PbSnO₂ (lead tin oxide) (No. 36)
functional: rVV10
cell volume (16 atoms): 301.1 Å³

Ba₃YWAs₅ (barium yttrium tungsten arsenide) (No. 2)
functional: r²SCAN
cell volume: 648.6 Å³
number of formula units Z: 2
volume per atom: 32.43 Å³

TiGeSi (No. 15)
functional: DFT-LDA
cell volume: 172.2 Å³
number of atoms in the cell: 12

Rb3LuCl6 (R-3)
functional: r²SCAN+rVV10
cell volume (hexagonal axes): 998.7 Å³
number of formula units Z: 3
volume per atom: 33.29 Å³

β-HgI₂O₆
functional: r²SCAN+rVV10
cell volume (Z = 2): 278.5 Å³

AlNbO₄ (aluminum niobium oxide) (No. 115)
functional: SevenNet-0 (machine-learned potential)
cell volume: 60.30 Å³
number of formula units Z: 1
volume per atom: 10.05 Å³

Ni2CoMoO6 (Pna21)
functional: r²SCAN+U
cell volume (40 atoms): 430.0 Å³

K₂Os₃O₈ (potassium osmium oxide) (No. 12)
functional: r²SCAN
cell volume: 376.5 Å³
number of formula units Z: 2
volume per atom: 14.48 Å³